Computed values

According to r²SCAN, Hf3V4N7 (#12) has a density of 9.736 g/cm³, a mean distance to the nearest neighbour of 2.066 Å, a lattice constant a of 10.03 Å, a lattice constant b of 3.037 Å, a lattice constant c of 9.403 Å and a β of the conventional cell of 93.83 °.
According to GGA-PBEsol, SnC2Sb3 (P3m1) has a density of 5.86 g/cm³, an energy above competing phases of 45 meV/atom and a states at Fermi level of 0.28 per eV per atom.
According to r²SCAN, Hf3Zr3FeAl2 (#189) has a density of 8.50 g/cm³.
At the r2SCAN+rVV10 level, a-Zr24.7Al6.6Hf5.4La1.9O38N23.3 (remark: a learned potential made the glass) shows a density of 5.81 g/cm³.
According to r²SCAN, Ca2MoO5 (#14) (no spin) has a density of 3.71 g/cm³ and a cohesive energy of 5.86 eV/atom.
At the r²SCAN level, Pd21Ag7Si12 (P-1) (no spin) shows a density of 9.32 g/cm³, a cohesive energy of 4.57 eV/atom and a states at Fermi level of 0.203 per eV per atom.
According to r2SCAN+rVV10, Y4AsTe3 (Cmmm) has a density of 6.03 g/cm³, an energy above competing phases of 18 meV/atom, a cohesive energy of 5.14 eV/atom and a states at Fermi level of 0.42 per eV per atom.
At the r²SCAN level, NiHf6N4 (#63) shows a density of 13.39 g/cm³, an energy above competing phases of 4 meV/atom, a cohesive energy of 7.17 eV/atom and a states at Fermi level of 0.37 per eV per atom.
According to r²SCAN, Y2CoVN4 (P21/c) has a density of 5.95 g/cm³, an energy above competing phases of 23 meV/atom, a cohesive energy of 5.90 eV/atom and a states at Fermi level of 0.09 per eV per atom.
According to r²SCAN, AgSbS2 (R-3m) has a density of 5.750 g/cm³, a mean distance to the nearest neighbour of 2.767 Å, a lattice constant a of 3.944 Å, a lattice constant c of 18.89 Å and a shortest distance from Ag to another atom of 2.767 Å. In experiments on AgSbS2 (miargyrite, C2/c), the density is 5.19 g/cm³.
At the r²SCAN level, Ba6Ru3O14 (#143) shows a density of 5.43 g/cm³.
At the r²SCAN level, Li2Co12Ni7 (#10) shows a density of 8.34 g/cm³, an energy above competing phases of 36 meV/atom, a cohesive energy of 4.39 eV/atom and a states at Fermi level of 0.72 per eV per atom.
At the r²SCAN level, ReB3 (rhenium triboride) (#187) shows a density of 10.81 g/cm³, an energy above competing phases of 29 meV/atom, a cohesive energy of 6.78 eV/atom and a states at Fermi level of 0.15 per eV per atom.
At the r²SCAN level, PrNi4B (#191) shows a density of 8.38 g/cm³, an energy above competing phases of -8 meV/atom and a states at Fermi level of 0.38 per eV per atom.
According to r²SCAN, W-Co-B metallic glass (24 at.% Co and 15 at.% B, balance W) (remark: a learned potential made the glass) has a density of 15.95 g/cm³, a mean coordination of 12.3, a mean bond length of 2.674 Å and a formation energy of 0.210 eV/atom.
According to a learned potential, amorphous magnesium aluminum silicon oxide (Mg0.43Al0.3Si0.27O1.42) has a density of 2.740 g/cm³, a number density of 81.759 atoms/nm³ and a mean coordination of the cations of 4.427.
At the r2SCAN+rVV10 level, RbY3Hf2O9 (#11) shows a density of 6.74 g/cm³, an energy above competing phases of 41 meV/atom and a cohesive energy of 7.18 eV/atom.
According to r²SCAN, LaIr6GeAs3 (#187) has a density of 14.87 g/cm³, an energy above competing phases of 121 meV/atom, a cohesive energy of 5.82 eV/atom and a states at Fermi level of 0.51 per eV per atom.
According to r2SCAN+rVV10, amorphous Hf76La16Si8 oxynitride with 44% N (remark: a learned potential made the glass) has a density of 8.640 g/cm³, a Young's modulus of 135.471 GPa, a mean coordination of the cations of 5.760, a mean bond length of 2.179 Å and a formation energy of -2.756 eV/atom.
At the r²SCAN level, V2Cr4C3N3 (#156) shows a density of 6.476 g/cm³, a mean distance to the nearest neighbour of 2.016 Å, a lattice constant a of 2.701 Å, a lattice constant c of 15.75 Å and a mean distance from the Cr site to its 6 nearest neighbours of 2.013 Å.
At the r²SCAN level, Mg3SeS2 (#9) shows a density of 2.51 g/cm³, an energy above competing phases of 27 meV/atom and a cohesive energy of 3.84 eV/atom.
According to r2SCAN+rVV10, YCuAlP (P-4m2) has a density of 4.78 g/cm³, an energy above competing phases of 41 meV/atom, a cohesive energy of 4.96 eV/atom and a states at Fermi level of 0.17 per eV per atom.
At the r2SCAN+rVV10 level, a-Hf26.7Sr8.9Zr3.1O47.2N14.1 (remark: a learned potential made the glass) shows a density of 8.015 g/cm³, a Young's modulus of 115.801 GPa, a mean coordination of the cations of 6.126, a mean bond length of 2.247 Å and a formation energy of -3.150 eV/atom.
According to r²SCAN, Zr4Co2In5 (#10) has a density of 7.86 g/cm³, an energy above competing phases of -8 meV/atom, a cohesive energy of 4.42 eV/atom and a states at Fermi level of 0.34 per eV per atom.